DFT results

crystal	space group	theory	result
Zn2SnGeO6	R3	PET-OMAD-S (machine-learned potential)	volume of the unit cell (hexagonal axes) 319.3 Å³; number of formula units Z 3; volume per atom 10.64 Å³
TiTaCr intermetallic	Imma, No. 74	DFT (r2SCAN)	volume of the unit cell 195.7 Å³; number of atoms in the cell 12
Cs4SSeTe4Tl4	P-1, No. 2	DFT (PBEsol)	volume of the unit cell (14 atoms) 577.4 Å³
Ag2In2S3Se	C2, No. 5	hybrid DFT (HSE06)	volume of the unit cell 409.4 Å³; number of formula units Z 2
Ca3Sn2O7	Amm2	DFT (r2SCAN)	volume of the unit cell (24 atoms) 316.1 Å³; volume per atom 13.17 Å³
sodium thallium osmium chloride (NaTlOsCl6)	C2, No. 5	r2SCAN+rVV10	volume of the unit cell 503.8 Å³; number of formula units Z 2
scandium silver germanide (Sc2Ag3Ge3)	Pmmn, No. 59	DFT (r2SCAN)	volume of the unit cell 1458 Å³; number of formula units Z 10
BBaS3	P1, No. 1	r2SCAN+rVV10	volume of the unit cell (10 atoms) 250.4 Å³